Compound  Space group  Functional  Fractional change in magnetic moment per fractional change in volume  Incompressibility K [GPa]
Ba₂Gd₂Co₄O₁₁  P2/m, monoclinic  r2SCAN+U  0.10  148
Hf₃NbCo₈  R3m, rhombohedral  r2SCAN  1.46  190
La₆PN₄  Cmcm, orthorhombic  r2SCAN  5.82  86.0
MnBe₁₂  I4/mmm, tetragonal  r2SCAN  1.57  116
Ba₅InAl₅  P6̄m2, hexagonal  r2SCAN  1.55  28.8
β-Mn₃Al₉Si  -  r2SCAN  1.83  116
ZrCr₆Ge₆  Amm2, orthorhombic  r2SCAN  2.24  85.4
Ti4VCo3  Pmmm  r2SCAN  2.07  140